Computed values

compound; symmetry; theory; result
K4PtO4 (potassium platinum oxide); C2/m; r2SCAN + SOC; "magnetocrystalline anisotropy constant 2.59 MJ/m³; MCA energy 2.7 meV per magnetic atom"
TlMnF6 (thallium manganese fluoride); P-1; r2SCAN + SOC; "magnetocrystalline anisotropy constant 1.11 MJ/m³; MCA energy 0.77 meV per magnetic atom"
NiPdPt; Cmcm; r2SCAN + SOC; "magnetocrystalline anisotropy constant 0.038 MJ/m³; MCA energy 0.0099 meV per magnetic atom; spin-only magnetisation 0.46 T"
Fe12GaSi3 (iron gallium silicide); R-3m; r2SCAN + SOC; "magnetocrystalline anisotropy constant 0.31 MJ/m³; MCA energy 0.030 meV per magnetic atom; magnetic anisotropy field HK 0.45 T; magnetic hardness parameter κ 0.36; theoretical limit of the magnetic energy product (BH)_max 468 kJ/m³; spin-only magnetisation 1.76 T"
BaCo3O6 (barium cobalt oxide); C2/m; r2SCAN + SOC; "magnetocrystalline anisotropy constant 0.31 MJ/m³; MCA energy 0.25 meV per magnetic atom"
intermetallic ScHf3Fe8; R3m; r2SCAN + SOC; "magnetocrystalline anisotropy constant 0.91 MJ/m³; MCA energy 0.12 meV per magnetic atom; magnetic anisotropy field HK 2.4 T; magnetic hardness parameter κ 1.11; theoretical limit of the magnetic energy product (BH)_max 184 kJ/m³; spin-only magnetisation 0.96 T"
intermetallic CrAu3; I4/mmm; r2SCAN + SOC; magnetocrystalline anisotropy constant 1.00 MJ/m³
intermetallic V5CrAl2; I4/mmm; r2SCAN + SOC; "magnetocrystalline anisotropy constant -0.26 MJ/m³; MCA energy -0.044 meV per magnetic atom"
intermetallic Ta8Mn; I4/mmm; r2SCAN + SOC; "magnetocrystalline anisotropy constant -1.11 MJ/m³; MCA energy -1.1 meV per magnetic atom; spin-only magnetisation 0.12 T"
CrSn(SO4)2; C2/m; r2SCAN + SOC; "magnetocrystalline anisotropy constant 0.45 MJ/m³; MCA energy 0.46 meV per magnetic atom"
Na2BrF8; C2/m; r2SCAN + SOC; "magnetocrystalline anisotropy constant 0.019 MJ/m³; MCA energy 0.0089 meV per magnetic atom; spin-only magnetisation 0.08 T"
intermetallic Fe2Pd3Pt; Cmcm; r2SCAN + SOC; "magnetocrystalline anisotropy constant 0.72 MJ/m³; MCA energy 0.19 meV per magnetic atom; magnetic anisotropy field HK 1.7 T; magnetic hardness parameter κ 0.89; theoretical limit of the magnetic energy product (BH)_max 225 kJ/m³; spin-only magnetisation 1.06 T"
Mn2Pd3Sb (manganese palladium antimonide); P-3m1; r2SCAN + SOC; "magnetocrystalline anisotropy constant 0.0085 MJ/m³; MCA energy 0.0026 meV per magnetic atom; spin-only magnetisation 0.53 T"
Sc2Co; I4/mcm; r2SCAN + SOC; "magnetocrystalline anisotropy constant -0.21 MJ/m³; MCA energy -0.075 meV per magnetic atom"
intermetallic WCo8; I4/mmm; r2SCAN + SOC; "magnetocrystalline anisotropy constant -3.35 MJ/m³; MCA energy -0.27 meV per magnetic atom; spin-only magnetisation 1.43 T"
CaMnPH; P4/nmm; r2SCAN + SOC; "magnetocrystalline anisotropy constant 0.35 MJ/m³; MCA energy 0.14 meV per magnetic atom"
C3H8MnN2O6; Pna21; r2SCAN + SOC; "magnetocrystalline anisotropy constant 0.0031 MJ/m³; MCA energy 0.0039 meV per magnetic atom"
Cr3GeLi3O8; R-3m; r2SCAN + SOC; "magnetocrystalline anisotropy constant 0.21 MJ/m³; MCA energy 0.060 meV per magnetic atom"
intermetallic CrNi14Rh; Amm2; r2SCAN + SOC; "magnetocrystalline anisotropy constant 0.29 MJ/m³; MCA energy 0.021 meV per magnetic atom; magnetic anisotropy field HK 0.85 T; magnetic hardness parameter κ 0.70; theoretical limit of the magnetic energy product (BH)_max 150 kJ/m³; spin-only magnetisation 0.87 T"
intermetallic Cr2NiPt5; Pbam; r2SCAN + SOC; "magnetocrystalline anisotropy constant 1.98 MJ/m³; MCA energy 0.47 meV per magnetic atom; magnetic anisotropy field HK 11 T; magnetic hardness parameter κ 3.36; theoretical limit of the magnetic energy product (BH)_max 44 kJ/m³; spin-only magnetisation 0.47 T"
Ca2FePt3Si4 (calcium iron platinum silicide); P-4m2; r2SCAN + SOC; magnetocrystalline anisotropy constant 1.65 MJ/m³
intermetallic Co3Ni2Pt2; C2/m; r2SCAN + SOC; "magnetocrystalline anisotropy constant 3.36 MJ/m³; MCA energy 0.36 meV per magnetic atom; magnetic anisotropy field HK 7.7 T; magnetic hardness parameter κ 1.87; theoretical limit of the magnetic energy product (BH)_max 241 kJ/m³; spin-only magnetisation 1.10 T"
TiCoRuSi (titanium cobalt ruthenium silicide); F-43m; r2SCAN + SOC; "magnetocrystalline anisotropy constant -0.23 MJ/m³; MCA energy -0.072 meV per magnetic atom"
W5Mn; Cmmm; r2SCAN + SOC; "magnetocrystalline anisotropy constant 4.76 MJ/m³; MCA energy 2.7 meV per magnetic atom; magnetic anisotropy field HK 44 T; magnetic hardness parameter κ 8.92; theoretical limit of the magnetic energy product (BH)_max 15 kJ/m³; spin-only magnetisation 0.27 T"